Task: estimate the r²SCAN result for rhombohedral LaPt₄Zn₂Al intermetallic (R3̄m).
Answer: distance to the convex hull 72 meV/atom, atomisation energy per atom 5.05 eV atom⁻¹, DOS at E_F 0.39 per eV per atom, Sommerfeld parameter γ from the bare DOS at E_F 7.36 mJ/(mol K²), crystal density 12.78 g/cm3 and E_form (SOC) -0.868 eV atom⁻¹

Q: What does r²SCAN+U give for rhombohedral Cu₂NiIrO₆ (copper nickel iridium oxide) (R3)?
A: The distance to the convex hull is 73 meV/atom, the DOS at E_F is 0.17 per eV per atom, the Sommerfeld parameter γ from the bare DOS at E_F is 4.1 mJ/(mol K²), the crystal density is 7.90 g/cm3 and the E_form (SOC) is -0.884 eV atom⁻¹.

Task: estimate the r²SCAN+rVV10 result for a-C₆₅B₂₆N₉ (2.812 g/cm3) (remark: a learned potential made the glass).
Answer: vibrational entropy S_vib at 300 K 0.635 k_B per atom and E_ZPE 154 meV/atom

Task: estimate the PET-OMAD-S (machine-learned potential) result for cubic Sr₂AuSb (strontium gold antimonide) (Fm3̄m).
Answer: lowest zone-centre optic mode frequency (negative when imaginary) 42.17 cm^-1, coefficient of linear expansion at 300 K averaged over the three principal axes 22.99 ppm/K, Gruneisen gamma at 300 K 2.060, molar heat capacity at constant pressure and 300 K 102.40 J/(mol K) and standard entropy at 298.15 K 206.36 J/(mol K)

Task: estimate the r²SCAN, harmonic result for CaWO4 (I41/a).
Answer: upper edge divided by lower edge of the lowest-frequency gap in the r2SCAN phonon spectrum (set to 1 without a gap) 1.18, E_ZPE (r2SCAN) 69.8 meV/atom and r2SCAN vibrational entropy at 298 K 126.0 J/(mol K)
Experiment gives CaWO4 (I41/a) a standard entropy of 126.4 J/(mol K) (scheelite, 298.15 K).

Task: estimate the r²SCAN result for SrLaY2Co (P4/mmm).
Answer: distance to the convex hull 91 meV/atom, atomisation energy per atom 3.70 eV atom⁻¹, DOS at E_F 0.81 per eV per atom, Sommerfeld parameter γ from the bare DOS at E_F 9.55 mJ/(mol K²) and crystal density 4.61 g/cm3

Q: What does r²SCAN give for tetragonal Ho₂MgGe₂ (holmium magnesium germanide) (P4/mbm)?
A: The distance to the convex hull is 0.0 meV/atom, the DOS at E_F is 0.25 per eV per atom, the Sommerfeld parameter γ from the bare DOS at E_F is 2.95 mJ/(mol K²) and the crystal density is 7.59 g/cm3.

Q: What does r²SCAN give for tetragonal SrZnSbF (P4/nmm)?
A: The C_V at 50 K is 37.2 J/(mol K), the C_V at 100 K is 70.0 J/(mol K), the C_V at 200 K is 90.0 J/(mol K), the C_V at 298 K is 95.2 J/(mol K), the C_V at 600 K is 98.4 J/(mol K) and the C_V at 1000 K is 99.2 J/(mol K).

Q: What does GGA-PBEsol give for AgBS2 (P21)?
A: The lowest zone-centre optic mode frequency (negative when imaginary) is 50.47 cm^-1, the orientationally averaged electronic relative permittivity ε_r,∞ is 7.748, the coefficient of linear expansion at 300 K averaged over the three principal axes is 18.19 ppm/K, the Gruneisen gamma at 300 K is 1.238, the molar heat capacity at constant pressure and 300 K is 82.24 J/(mol K) and the standard entropy at 298.15 K is 110.84 J/(mol K).

Task: estimate the r²SCAN result for orthorhombic ScPdGa₂ intermetallic (Cmcm).
Answer: distance to the convex hull 0.0 meV/atom, atomisation energy per atom 4.24 eV atom⁻¹, DOS at E_F 0.40 per eV per atom, Sommerfeld parameter γ from the bare DOS at E_F 3.76 mJ/(mol K²) and crystal density 7.19 g/cm3

Task: estimate the PBEsol+DMFT result for monoclinic ordered Ta₀.₅Nb₀.₅W₂ (C2/m).
Answer: coefficient of the T-linear term in the electronic heat capacity 2.610 mJ/(mol K²)

Q: What does r²SCAN, harmonic give for orthorhombic Cu₂ZnSnSe₂S₂ (Fmm2)?
A: The r2SCAN vibrational entropy at 298 K is 280.8 J/(mol K), the highest zone-centre mode frequency from r²SCAN, neglecting LO–TO splitting is 316 cm^-1, the r2SCAN most negative phonon frequency (0 if no imaginary modes) is 0 cm^-1, the r2SCAN frequency of the lowest optical mode at Γ (negative values denote imaginary frequencies) is 64 cm^-1, the r²SCAN mean phonon frequency is 169 cm^-1 and the E_ZPE (r2SCAN) is 31.4 meV/atom.

Task: estimate the PET-MAD, harmonic, on a structure that the potential relaxed and DFT didn't result for monoclinic Au₂Sc₂SnS₄ (gold scandium tin sulfide) (Cm).
Answer: MLIP ratio of the top to the bottom of the first phonon gap (1 if gapless) 1, MLIP zero-point energy E_ZPE 31.6 meV/atom and vibrational entropy at 298 K from a machine-learning potential 317.7 J/(mol K)

Task: estimate the r²SCAN result for Ba3Cu2RuO9 (P-3m1).
Answer: C_V at 50 K 61 J/(mol K), C_V at 100 K 160 J/(mol K), C_V at 200 K 276 J/(mol K), C_V at 298 K 321 J/(mol K), C_V at 600 K 360 J/(mol K) and C_V at 1000 K 369 J/(mol K)

Q: What does GGA-PBEsol give for rhombohedral LuRhH₆ (lutetium rhodium hydride) (R3̄m)?
A: The standard entropy at 298.15 K is 117.28 J/(mol K).

Task: estimate the r²SCAN+rVV10 result for orthorhombic Ba₂CrS₃ (barium chromium sulfide) (Pnma).
Answer: S_vib at 50 K 27.0 J/(mol K), S_vib at 100 K 79.2 J/(mol K), S_vib at 200 K 161.4 J/(mol K), S_vib at 298 K 216.0 J/(mol K), S_vib at 600 K 317.4 J/(mol K) and S_vib at 1000 K 393.6 J/(mol K)